Formula & Space group & System & measured & Functional & Remark & Result \\
\hline
ScRhPtZn(110) slab & F$\bar{4}$3m & slab thickness = 4.4 Å & - & r2SCAN & - & surface energy per unit area 1.51 J/m^2 \\
orthorhombic-I ZrO$_2$(121) slab & Pbca & outermost layer O, subsurface 4 O & ZrO2 (monoclinic, P21/c): mean surface energy 3.4 J/m² (surface enthalpy, anhydrous surface, averaged over facets, calorimetry on nanoparticles) & r2SCAN & - & surface energy per unit area 1.26 J/m^2 \\
Sc$_3$Rh$_3$GeAs$_2$ & P$\bar{6}$2m & - & - & r2SCAN & - & colour parameter L* 72; CIELAB red-green coordinate a* 0.00; yellowness (b*) -2; C*$_{ab}$ 2 \\
a-(Al$_2$O$_3$)$_{0.306}$(SiO$_2$)$_{0.531}$(MgO)$_{0.109}$(Sc$_2$O$_3$)$_{0.054}$ & - & - & - & r2SCAN & a learned potential made the glass & energy of formation -3.056 eV/atom \\
Ta$_2$NbSb & Ama2 & - & - & TM & - & mean density of states in a window of roughly ±0.2 eV centred on E$_F$ 0.458 states/eV per atom \\
KLiCdTe2 & P3m1 & - & - & TM & - & calculated VBM–CBM gap 1.21 eV \\
CdNi$_3$F$_8$ & R$\bar{3}$ & - & - & r²SCAN+U & - & mass density 5.54 g cm⁻³; E$_{hull}$ (compound itself excluded from the hull) 34 meV atom⁻¹ \\
Mn$_3$B & I$\bar{4}$2m & - & - & PBEsol & - & mean density of states in a window of roughly ±0.4 eV centred on E$_F$ 1.159 states/eV per atom \\
Y$_2$Ir$_3$Zn & R$\bar{3}$m & - & - & r2SCAN & - & ratio of absorption cross-section to particle volume for a small sphere suspended in water at wavelengths of 400 to 700 nm 14 μm²/μm³; ratio of absorption cross-section to particle volume for a small sphere suspended in water at wavelengths of 700 to 1350 nm 4.6 μm²/μm³ \\
MnPt$_5$Si & P4/mmm & - & - & r2SCAN & - & number of electrons in occupied 3d states per Mn atom 5.5; centroid of the occupied Mn 3d PDOS (E$_F$ = 0) -2.85 eV; number of electrons in occupied 5d states per Pt atom 9.0; centroid of the occupied Pt 5d PDOS (E$_F$ = 0) -3.38 eV; number of electrons in occupied 3p states per Si atom 2.8; centroid of the occupied Si 3p PDOS (E$_F$ = 0) -5.12 eV \\
LiAgPdF5 & C2/c & - & - & r2SCAN & - & cell volume per atom 14.1 Å³ per atom \\
Mg$_2$PdCu & P4/mmm & - & - & r2SCAN & - & mean Bader charge on magnesium atoms 1.57 e; mean Bader charge on palladium atoms -1.72 e; mean Bader charge on copper atoms -1.42 e \\
Sr$_2$FeAl$_3$O$_8$ & P2$_1$ & - & - & r²SCAN+U & - & 46 component of the elastic stiffness tensor in Voigt notation 1.0 GPa \\
SrRhTeO$_6$ & P$\bar{3}$1c & - & - & HSE06 & - & ε$_{inf}$ 4.10; refraction index 2.03; birefringence δ 0.414; electronic zero-frequency reflectivity R(0) 0.115; electronic contribution to the polarizability 15.4 Å³ per formula unit \\
GaAlO3 & Pna21 & - & - & r2SCAN & - & effective mass of holes in the a direction 7.7 m_e; hole effective mass along the c axis 13 m_e; b-axis hole mass m$_h$,b 24 m_e \\
GaTeSiAs & - & sheet, two layers, turned 180°, Te over Si & - & HSE06+D3 & doubtful & conduction band minimum below the vacuum level 4.37 eV \\
K2B6H6 & Fm-3m & electrons & - & HSE06 with spin–orbit coupling & - & thermoelectric power (TEP) at 300 K with doping of 1e+18 per cubic centimetre -602 μV K⁻¹; thermoelectric power (TEP) at 300 K with doping of 1e+19 per cubic centimetre -404 μV K⁻¹; thermoelectric power (TEP) at 300 K with doping of 1e+20 per cubic centimetre -216 μV K⁻¹; thermoelectric power (TEP) at 300 K with doping of 1e+21 per cubic centimetre -93 μV K⁻¹ \\
Cd4ZnTe5 & R3m & - & - & r²SCAN+rVV10 & - & total magnetic moment per atom 0.00 μB per atom \\
MgTiPtCu & F-43m & - & - & r2SCAN & - & DOS(E$_F$) 0.73 per eV per atom \\
ZrCo$_4$Sn & F$\bar{4}$3m & - & - & r2SCAN & - & Zr-4d N(E$_F$) per eV per Zr atom 0.20; Co-3d N(E$_F$) per eV per Co atom 1.49; Sn-5s N(E$_F$) per eV per Sn atom 0.028; Sn-5p N(E$_F$) per eV per Sn atom 0.066 \\
CaAg2Si2 & I4/mmm & -2.4% biaxial strain in the (100) plane & - & r²SCAN+rVV10 & - & mean density of states in a window of roughly ±0.2 eV centred on E$_F$ 0.260 states/eV per atom; elastic strain energy 13.15 meV atom⁻¹; mean in-plane stress σ$_∥$ (positive = tensile) -4.842 GPa \\
Y$_4$InSnC$_2$ & P$\bar{6}$m2 & - & - & r2SCAN & - & colour parameter L* 74; CIELAB red-green coordinate a* 2; yellowness (b*) 10; C*$_{ab}$ 10 \\
Sr5Ca2 & C2/m & - & - & r2SCAN & - & mass density 2.34 g cm⁻³ \\
GaNbO$_4$ & Cmcm & - & - & r²SCAN+D3(BJ) & - & lowest optical phonon frequency at Γ (imaginary shown as negative) 132.8 cm^-1; ⟨ε$_∞$⟩ 3.891; orientationally averaged refractive index in the long-wavelength limit 1.973 \\